DFT results

SmRu$_{2}$Be$_{2}$ (I4/mmm, tetragonal) was studied in DFT-r2SCAN (remark: 4f moments left out; the magnetic order is undecided), where its total magnetic moment per formula unit equals 0.39 μB.
MnFeCoPt (Pmm2, orthorhombic) was studied in DFT-PBEsol, where its total spin moment per formula unit equals 0.00 μB.
Within DFT-r2SCAN, BaAl(PO4)2 (P-3m1) is found to have a net moment of 1.00 μB/formula unit.
Mg2Al2Te2Se3 (P-3m1) was studied in r2SCAN+rVV10, where its magnetic moment per formula unit equals 0.00 μB.
Within r2SCAN+rVV10, GdInSe$_{2}$ (R$\bar{3}$m, rhombohedral) is found to have a net magnetic moment of 0.00 μB/formula unit.
Within WC, MnFeNi (I4mm, tetragonal) (remark: not the ground state; doubtful: the run may have ended in a false, metastable or unconverged electronic or spin state) is found to have a magnetic moment of 3.62 μB/formula unit.
Within DFT-r2SCAN, Bi$_{2}$Ir$_{2}$O$_{7}$ pyrochlore is found to have a net magnetic moment of 0.00 μB per formula unit.
Within r2SCAN+U, NaMo2(PO4)3 (C2) is found to have a magnetic moment of 0.00 μB per formula unit.